First-principles data

When C₁₄H₈N₂ [No. 14] is calculated with HSE06, the computed energy band gap is 2.85 eV.